DFT results

| compound | symmetry | system | theory | ΔE_ads of undissociated H2 at the r²SCAN level [eV] |
|---|---|---|---|---|
| YCu4Si2 | Cmmm | (041) surface | DFT-r2SCAN | -0.19 |